With r2SCAN shifted to the HSE06 gap + SOC, we obtain for KTlIn2Te4 (I422, no. 97) a calculated energy difference ΔE (absorption onset minus band gap) of 0.17 eV, a photon energy at which the direct absorption coefficient reaches 10 μm⁻¹ of 2.28 eV, a direct absorption coefficient at 589 nm of 3.9 per μm and an ideal PCE at 0.5 μm absorber thickness (direct transitions only) of 23.7 %.

Calculations on CrB-type NiB ([010] axis strained uniaxially by -1.5%) with HISS yield a lowest zone-center optical phonon frequency (negative if imaginary) of 210.9 cm-1.

With DFT-r2SCAN, we obtain for TiCr2B2 (I4/mmm, no. 139) an average partial charge on titanium by Bader partitioning of 1.55 e, an average partial charge on chromium by Bader partitioning of 0.41 e and an average partial charge on boron by Bader partitioning of -1.18 e.

Calculations on valence-band holes in NaCuTiS3 (Pnma, no. 62) with HSE06 + SOC yield a Seebeck coefficient S at T = 600 K and doping concentration 1e+18 cm⁻³ of 628 μV K⁻¹, a Seebeck coefficient S at T = 600 K and doping concentration 1e+19 cm⁻³ of 430 μV K⁻¹, a Seebeck coefficient S at T = 600 K and doping concentration 1e+20 cm⁻³ of 234 μV K⁻¹ and a Seebeck coefficient S at T = 600 K and doping concentration 1e+21 cm⁻³ of 61 μV K⁻¹.